Simulation summary

Cs₂Sb₂B₂O₇ (space group P3̄m1)
functional: r²SCAN + spin-orbit coupling
valence spin splitting: 0.00 meV
valence spin splitting coefficient α: 0.00 eV Å
conduction spin splitting: 0.00 meV
conduction spin splitting coefficient α: 0.00 eV Å

IrMg₃O₆ (space group R3̄)
functional: DFT-r2SCAN
density: 5.54 g/cm³
cohesive energy: 5.00 eV/atom

RhAg₂Rb₃Cl₉ (space group P3̄m1)
functional: r²SCAN+rVV10
states at the Fermi level: 0.19 per eV per atom

Ag2CdZn3Ga2S8 (space group P1)
functional: r²SCAN+rVV10
formation energy: -0.77 eV per atom

MnHf3N4 (space group Pm-3m)
functional: DFT-r2SCAN
volume: 11.4 Å³ per atom

CuCoSc₂C (space group P4/mmm)
functional: DFT-r2SCAN
nearest neighbours (Co–C): 1.78 Å
nearest neighbours (Sc–C): 2.27 Å
nearest neighbours (Sc–Cu): 2.88 Å

InAsS3Se (space group P1)
functional: r²SCAN+D3(BJ)
mean electronic relative permittivity: 5.612
long-wavelength refractive index (mean over directions): 2.369

pyrite-type CdS₂ (space group Pa3̄)
functional: DFT (LDA)
bulk modulus: 76 GPa

wurtzite ZnO (space group P6₃mc), Na_Zn-Si_Zn pair
functional: DFT-HSE06
remark: shallow levels aren't counted
only stable charge: 1 e

Li3AsO4 (space group Pmn21)
functional: DFT-HSE06
electronic permittivity: 2.60
refractive index: 1.61
birefringence: 0.020
reflectance below the gap: 0.055
electronic polarisability: 6.88 Å³ per formula unit

BeBaP₂O₇ (space group P1̄)
functional: DFT-HSE06
computed least direct gap: 7.73 eV
computed band gap with spin-orbit coupling: 7.73 eV

Sc2MoAl5 (space group I4mm)
functional: DFT-PBEsol
lowest optical phonon at the zone centre (negative if imaginary): 68.98 cm⁻¹

BiTe (space group Fm3̄m), +1.5% biaxial strain parallel to (001)
functional: PBEsol+SOC
density of states within about 0.2 eV of the Fermi level: 0.570 states/eV per atom
mean Fermi velocity: 10.28 10⁵ m/s

SnZnCa₂F₈ (space group P2/m)
functional: DFT-r2SCAN
nearest neighbours (Zn–F): 2.04 Å
nearest neighbours (Ca–F): 2.29 Å
nearest neighbours (Sn–F): 2.37 Å

Ag2GeTeO6 (space group R3)
functional: r²SCAN shifted to the HSE06 gap
computed onset above band gap: 0.75 eV
onset of direct absorption at 10 per μm: 4.27 eV
direct absorption at 589 nm: 0.44 per μm
efficiency of an ideal solar cell 0.5 μm thick by direct absorption: 11.7 %

Mg14CuBi (space group P-6m2)
functional: DFT-r2SCAN
width of hyperbolic range: 0.00 eV
mean interband ε2 from 800 to 2500 nm: 78